Simulation summary

crystal  symmetry  functional  remark  result
LiNiGe2  Pbam  r2SCAN meta-GGA  -  conventional cell volume (48 atoms) 680.6 Å³
Hg2SSe  P3m1  DFT-LDA  -  cell volume V 105.7 Å³; number of formula units Z 1; volume per atom 26.43 Å³
CuAl2-type FeSn2  -  DFT (PBEsol)  -  cell volume (Z = 4) 217.5 Å³
Ni4SiGe3  Pmn21  DFT (PBEsol)  -  unit cell volume 204.7 Å³; number of formula units Z 2
Ca3CdS4  Pm-3m  r2SCAN meta-GGA  -  unit cell volume 179.4 Å³; number of atoms in the cell 8
WCo3PtNi3  P-4m2  MACE-MPA-0 (machine-learned potential)  -  volume of the conventional unit cell 95.98 Å³; number of formula units Z 1
paramelaconite (Cu4O3)  -  r2SCAN meta-GGA  -  conventional cell volume 331.2 Å³; number of atoms in the cell 28
LaYO3  P3m1  DFT (PBEsol)  -  unit-cell volume 219.0 Å³; number of formula units Z 3
LaInTe2  R3m  PET-OMat-S (machine-learned potential)  -  volume of the conventional unit cell (hexagonal axes) 460.5 Å³; number of atoms in the cell 12; volume per atom 38.37 Å³
Nb4W2CoNi  R-3m  DFT (PBEsol)  -  unit cell volume (hexagonal axes) 368.6 Å³; number of atoms in the cell 24
NiPtAl  Pnma  EAM (force field)  doubtful: it relaxed to a cell whose proportions differ from the given one's by over 8%  volume of the unit cell 164.1 Å³; number of atoms in the cell 12; volume per atom 13.68 Å³
Li2CdSnSe4  I-42m  r2SCAN+rVV10  -  unit cell volume 410.2 Å³; number of atoms in the cell 16
Ga2Al2NAs3  P-4m2  DFT (PBEsol)  -  cell volume V 155.7 Å³; number of atoms in the cell 8; volume per atom 19.46 Å³
La2BiTe  Pmmm  r2SCAN+SOC  -  conventional cell volume 142.0 Å³; number of formula units Z 1; volume per atom 35.51 Å³
SnO  Pca21  r2SCAN+rVV10  -  unit cell volume (Z = 4) 152.2 Å³
B2 CoGa  Pm-3m  DFT (PBE)  -  unit cell volume (Z = 1) 24.00 Å³
Ca3Cr2Si3O12  Ia-3d  r2SCAN+U  -  conventional cell volume 1731 Å³; number of atoms in the cell 160; volume per atom 10.82 Å³
LiBaBiS3  Cmcm  DFT (PBE)  -  unit cell volume (Z = 4) 600.2 Å³; volume per atom 25.01 Å³
HfNi4Pd  F-43m  r2SCAN meta-GGA  -  unit-cell volume (Z = 4) 301.9 Å³
HfZrGeTiO8  P2  MACE-MPA-0 (machine-learned potential)  -  volume of the conventional unit cell (12 atoms) 154.9 Å³
Li4BaN2  I41/amd  DFT (PBEsol)  -  unit cell volume 411.9 Å³; number of formula units Z 4
PbThF6  Cmme  r2SCAN+rVV10  -  unit cell volume (Z = 4) 519.7 Å³
CuZn3GaS5  P1  r2SCAN meta-GGA  -  unit-cell volume (Z = 2) 384.2 Å³; volume per atom 19.21 Å³
rhombohedral KNbO3  -  DFT (PBE)  -  cell volume V (hexagonal axes) 201.2 Å³; number of formula units Z 3; volume per atom 13.41 Å³